DFT results

According to OFR2, BaIr$_2$BP (space group I4mm, No. 107) has a cell volume (10 atoms) of 183.7 Å³.
According to r2SCAN, AcCuOS (space group P4/nmm) has a cell volume V (Z = 2) of 145.3 Å³.
According to r2SCAN+D3(BJ), CaSbS3 (space group R-3) has a unit cell volume (hexagonal axes, Z = 6) of 791.5 Å³.
At the MACE-MPA-0 (machine-learned potential) level, Ca$_2$LaNbO$_6$ (space group C2/m, No. 12) shows a cell volume (Z = 2) of 294.0 Å³.
At the LDA level, wurtzite CuH shows a unit-cell volume of 29.92 Å³ and a number of formula units Z of 2.
At the r2SCAN+rVV10 level, Sr$_9$Bi$_2$Te$_6$ (space group P-31m, No. 162) shows a unit cell volume of 686.1 Å³, a number of atoms in the cell of 17 and a volume per atom of 40.36 Å³.
At the PET-OMATPES (a learned potential that was trained on r2SCAN), at its own relaxed structure and not DFT's level, Ru2MnGe (space group Fm-3m) shows a unit cell volume (Z = 4) of 212.8 Å³.
At the r2SCAN level, CaAuPb (space group Pmmn, No. 59) shows a cell volume V of 608.6 Å³ and a number of formula units Z of 8.
According to vdW-DF3-opt1, Sc$_2$Pt$_{10}$SbAs (space group I4/mmm, No. 139) has a conventional cell volume of 467.8 Å³ and a number of formula units Z of 2.
At the r2SCAN level, Y3NbAl8 (space group R3m) shows a unit cell volume (hexagonal axes, 36 atoms) of 682.6 Å³ and a volume per atom of 18.96 Å³.
According to PET-OMAD-S (machine-learned potential), InAl$_5$As$_6$ (space group C2, No. 5) has a unit cell volume of 568.3 Å³, a number of formula units Z of 2 and a volume per atom of 23.68 Å³.
At the PBE level, CaSc$_2$HfO$_6$ (space group R32, No. 155) shows a volume of the unit cell (hexagonal axes) of 377.1 Å³ and a number of formula units Z of 3.
At the r2SCAN level, NiZnGa (space group P6$_3$/mmc, No. 194) shows a cell volume (6 atoms) of 76.26 Å³ and a volume per atom of 12.71 Å³.
According to r2SCAN, Pr2MgPtO6 (space group P21/c) has a unit-cell volume (Z = 2) of 246.8 Å³.
According to r2SCAN+rVV10, KAgSnBr$_6$ (space group P-31c, No. 163) has a unit cell volume (Z = 2) of 594.9 Å³ and a volume per atom of 33.05 Å³.
At the PET-OMat-S+D3(BJ) (machine-learned potential) level, ZrPtSSe$_3$ (space group Cm, No. 8) shows a unit cell volume of 267.2 Å³ and a number of formula units Z of 2.
At the r2SCAN+D3(BJ) level, orthorhombic CuTe shows a conventional cell volume (Z = 2) of 89.89 Å³.
At the r2SCAN level, B2 LuIr shows a volume of the unit cell (2 atoms) of 37.10 Å³.
At the vdW-DF-cx level, Na$_3$HgF$_6$ (space group R3, No. 146) shows a cell volume (hexagonal axes, 30 atoms) of 449.7 Å³ and a volume per atom of 14.99 Å³.
According to EAM (force field), Zr4W (space group I4/m) has a cell volume of 212.7 Å³ and a number of atoms in the cell of 10.
At the PBEsol level, fluorite-type AuGa$_2$ shows a volume of the unit cell (Z = 4) of 225.6 Å³ and a volume per atom of 18.80 Å³.
According to PET-OMAD-S (machine-learned potential), Na$_3$Sr$_3$P$_2$Sb (space group P-62m, No. 189) has a conventional cell volume of 239.3 Å³ and a number of formula units Z of 1.
At the r2SCAN level, antifluorite Li$_2$Te shows a conventional cell volume (Z = 4) of 276.6 Å³.
According to GFN1-xTB (tight binding), Nb (space group Im-3m, No. 229) has a unit cell volume of 38.10 Å³, a number of atoms in the cell of 2 and a volume per atom of 19.05 Å³.
At the PBEsol level, NaPb (space group P4/mmm) shows a volume of the unit cell (Z = 1) of 54.69 Å³.
According to HSE06+D3(BJ), N2S3O2 (space group C2/c) has a volume of the conventional unit cell of 484.1 Å³ and a number of atoms in the cell of 28.
According to r2SCAN+SOC, La$_2$GaSi$_2$ (space group P4/mbm, No. 127) has a cell volume (10 atoms) of 244.8 Å³.
At the HSE06 level, Ti6MoAlC4 (space group P-6m2) shows a unit-cell volume of 148.5 Å³, a number of formula units Z of 1 and a volume per atom of 12.37 Å³.
According to SevenNet-0 (machine-learned potential), cubic CaRuO$_3$ has a unit-cell volume (5 atoms) of 60.87 Å³ and a volume per atom of 12.17 Å³.
At the PBEsol level, Ag$_5$F$_3$Br$_2$ (space group C2/m, No. 12) shows a unit cell volume of 349.4 Å³ and a number of atoms in the cell of 20.
At the r2SCAN level, garnet Li$_3$Lu$_3$Te$_2$O$_{12}$ shows a unit cell volume (160 atoms) of 1790 Å³.
At the rev-vdW-DF2 level, GeBiGaS$_4$ (space group R3m, No. 160) shows a cell volume (hexagonal axes) of 458.7 Å³ and a number of atoms in the cell of 21.